When Sc3YMg3 in P6_3/m, hexagonal is calculated with r2SCAN, the volume of the conventional unit cell (14 atoms) is 353.0 Å³.
When Ti3Pd3GeSi2 in Imm2 is calculated with PBEsol, the volume of the conventional unit cell (Z = 2) is 298.0 Å³.
We ran PBEsol on rock-salt InN in Fm-3m and found that its volume of the conventional unit cell is 100.4 Å³ and its number of formula units Z is 4.
We ran r2SCAN+rVV10 on Li2HfTeO6 in Pnn2 and found that its volume of the conventional unit cell is 222.8 Å³ and its number of atoms in the cell is 20.
We ran MACE-MPA-0 (machine-learned potential) on LaNaO2 in I4_1/amd, tetragonal and found that its volume of the conventional unit cell (Z = 4) is 265.5 Å³.
We ran r2SCAN+D4 on BiSbAsPO8 in Pm and found that its volume of the conventional unit cell is 167.5 Å³ and its number of formula units Z is 1.
We ran r2SCAN on Mg4GeSe5 in I4/m, tetragonal and found that its volume of the conventional unit cell (Z = 2) is 419.0 Å³ and its volume per atom is 20.95 Å³.
When RuSi26C27 in F-43m, cubic is calculated with r2SCAN, the volume of the conventional unit cell is 2255 Å³, the number of atoms in the cell is 216 and the volume per atom is 10.44 Å³.
We ran r2SCAN+rVV10 on TiZrSe2Te2 in P-3m1, trigonal and found that its volume of the conventional unit cell is 321.1 Å³, its number of formula units Z is 2 and its volume per atom is 26.76 Å³.
We ran PBEsol on NiPdPtRu3 in Pmm2, orthorhombic and found that its volume of the conventional unit cell (Z = 1) is 80.34 Å³.
When Ga8Ag3Tb3 in Immm, orthorhombic is calculated with r2SCAN, the volume of the conventional unit cell (Z = 2) is 525.8 Å³.
We ran r2SCAN+U on Mn5LiO6 in P-1, triclinic and found that its volume of the conventional unit cell (12 atoms) is 124.2 Å³ and its volume per atom is 10.35 Å³.
We ran HISS on Ti2AlO in P63/mmc and found that its volume of the conventional unit cell (Z = 2) is 100.0 Å³.
When InAuHf in F-43m, cubic is calculated with HSE06, the volume of the conventional unit cell (Z = 4) is 266.4 Å³ and the volume per atom is 22.20 Å³.
We ran PET-MAD-S 1.6 (machine-learned potential) on ZrNb3N4 in C2/m, monoclinic and found that its volume of the conventional unit cell (16 atoms) is 179.0 Å³ and its volume per atom is 11.19 Å³.
We ran HSE06 on MgCaH2N2 in Pnnm, orthorhombic and found that its volume of the conventional unit cell (Z = 2) is 113.0 Å³ and its volume per atom is 9.414 Å³.
When Pd2Ba3S in Pmmn, orthorhombic is calculated with r2SCAN, the volume of the conventional unit cell (Z = 2) is 381.7 Å³ and the volume per atom is 31.81 Å³.
When CaHF in F-43m, cubic is calculated with LDA, the volume of the conventional unit cell is 150.3 Å³ and the number of formula units Z is 4.
We ran PET-OMat-S (machine-learned potential) on GaRe2Ta in P4/mmm, tetragonal and found that its volume of the conventional unit cell (4 atoms) is 62.41 Å³.
When zincblende GaP is calculated with PW91, the volume of the conventional unit cell is 169.8 Å³, the number of formula units Z is 4 and the volume per atom is 21.23 Å³.
We ran PBEsol on RbK2TeF in P4/mmm and found that its volume of the conventional unit cell (Z = 1) is 150.1 Å³ and its volume per atom is 30.03 Å³.
When TaCu2TlTe4 in Ama2, orthorhombic is calculated with r2SCAN+rVV10, the volume of the conventional unit cell is 942.4 Å³ and the number of atoms in the cell is 32.
We ran PBEsol on SmTlSe2 in R-3m and found that its volume of the conventional unit cell (hexagonal axes, Z = 3) is 345.3 Å³.
We ran r2SCANh on Ga5La3SiO14 in P3, trigonal and found that its volume of the conventional unit cell (Z = 1) is 293.0 Å³ and its volume per atom is 12.74 Å³.